According to HSE06, a FeTaO₄(010) slab (P2/c) (top layer 2 O, then Fe, from the bulk band edges) has a CBM depth below vacuum of 4.3 eV. At the HSE06 level, the (001) surface plane of coccinite (HgI₂) (top layer I, then Hg, from the bulk band edges) shows a CBM depth below vacuum of 4.5 eV. According to HSE06, the (110) surface of Ag5Te2Se (C2/c) (8.7 Å film) has a CBM depth below vacuum of 5.4 eV. At the r2SCAN+rVV10 level, a Cu₂GaAlTe₄(103) slab (I4̄2m) (top layer a half-occupied layer of Cu, then Te and Al, from the bulk band edges) shows a CBM depth below vacuum of 4.2 eV. According to BEEF-vdW, a CaO₃(010) slab (Aea2) (film thickness 9.1 Å) has a CBM depth below vacuum of 2.4 eV. At the HSE06 level, the (100) surface of Mg14CdZnO16 (Pmmm) (ending in Mg6CdZnO8 over Mg8O8, from the bulk band edges) shows a CBM depth below vacuum of 0.5 eV. According to LDA, an InAlSe₂(010) slab (P1̄) (film thickness 15.1 Å) has a CBM depth below vacuum of 4.2 eV. According to r2SCAN, a TlAsTe₂(112̄0) slab (R3m) (film thickness 6.2 Å) has a CBM depth below vacuum of 4.1 eV.